Computed values

## tetragonal ScCu2Ge2 in P4/nmm, #129
r2SCAN results
colour CIELAB (L*): 82
colour CIELAB (a*): 2
colour CIELAB (b*): 3
colour CIELAB (C*): 4

## tetragonal NaSbTe2 in P4mm, #99
PBEsol results
lowest optical phonon at the zone centre (negative if imaginary): -57.88 cm⁻¹

## monoclinic Cd3ZnTe2Se2 in Pm, #6, ordered, space group P1, 58% unlike pairs
PET-OMAD-S (machine-learned potential) results
volume: 29 Å³/atom

## monoclinic MgPd6As2 in C2/m, #12
r2SCAN results
states at the Fermi level per eV per atom of its element (Pd 4d): 0.33
states at the Fermi level per eV per atom of its element (As 4s): 0.11
states at the Fermi level per eV per atom of its element (As 4p): 0.50

## trigonal Ta3MoN2 in P-3m1, #164, ordered, space group P-3m1, 25% unlike pairs
GAM results
remark: doubtful: it includes the strain energy of another functional's geometry
energy relative to the P3m1 order: 0.839 meV/atom

## BaIn2ZrCl8 in P2/m
r2SCAN+rVV10 shifted to the HSE06 gap results
refractive index at long wavelengths: 1.98
electronic permittivity: 3.92
refractive index at 589 nm: 2.11
birefringence at long wavelengths: 0.200
birefringence at 589 nm: 0.329
Abbe number: 7.3

## Nb4C3N in P2/c
r2SCAN results
resistivity times mean free path along worst axis: 14.6 ×10⁻¹⁶ Ω m²

## hexagonal CsY2InSe4 in P-6m2, #187
r2SCAN results
r2SCAN gap without the coupling: 1.48 eV

## Ba4Hf3O10 in I4/mmm, interstitial Hf, in the growth that favours it most
r2SCAN with HSE06 band edges results
formation energy with Fermi level at valence band top (charge +4): -9.25 eV

## hexagonal SrMgZn in P-6m2, #187, Cu replacing Zn, 1 of 12 replaced
HSE06 results
remark: doubtful
substitution energy: 0.4 eV

## triclinic MoSe4I in P-1, #2
r2SCAN+rVV10 results
energy of formation: -0.4 eV/atom

## D8m Cr5Si3
BEEF-vdW results
net moment: 0.0 μB/atom

## monoclinic YHOSe in P21/m, #11
MACE-MPA-0+D3(BJ) (machine-learned potential) results
volume: 17 Å³/atom

## monoclinic NaTl2BiF6 in P21/c, #14
r2SCAN results
field gradient Vzz (Bi): -4.54 ×10²¹ V/m²
field gradient's asymmetry (Bi): 0.62
quadrupole coupling size (Bi): 46.3 MHz
highest NQR line (Bi): 7.47 MHz

## Bi2S3(100) [Pnma]/Sb2S3(100) [Pnma] interface
r2SCAN+rVV10 with HSE06 band edges results
valence offset (film less substrate): -0.28 eV

## rhombohedral TiZr3C3 in R3m, #160
PBEsol results
volume: 14 Å³/atom

## orthorhombic ZrNb3Ru4 in Pmmm, #47
r2SCAN results
colour CIELAB (L*): 79
colour CIELAB (a*): -1
colour CIELAB (b*): -4
colour CIELAB (C*): 4

## orthorhombic TlAgUTe3 in Cmcm, #63
r2SCAN+rVV10 results
calculated band gap with spin-orbit coupling: 0.00 eV

## 3C-SiC in F-43m
time-dependent r2SCAN results
main peak of electron energy loss by TDDFT: 22.5 eV

## cubic SrMnGa3 in Pm-3m, #221
r2SCAN results
bulk modulus: 58 GPa

## cubic Fr2TlEuF6 in Fm-3m, #225
r2SCAN results
mean Bader basin volume (Fr): 42.3 Å³
mean Bader basin volume (Tl): 27.6 Å³
mean Bader basin volume (Eu): 15.0 Å³
mean Bader basin volume (F): 17.8 Å³

## I41/amd Sn(100) on F-43m InP(110)
r2SCAN+rVV10 with HSE06 band edges results
remark: this method failed a lab check: a barrier's change between two metals on one substrate
electron barrier: 0.44 eV
hole barrier: 0.94 eV
experiment: Sn on InP: Schottky barrier for electrons 0.35 eV (300 K, n-type; average where reported values spread)

## half-Heusler MnNiSb in F-43m, #216
r2SCAN results
energy of formation: -0.4 eV/atom

## tetragonal CsZnTlF4 in I4mm, #107, +3% uniaxial deformation along [001]
HSE06+BSE results
binding energy of the lowest direct exciton: 0.992 eV
energy of the lowest bright exciton: 4.742 eV
refractive index at 589 nm with excitons: 1.821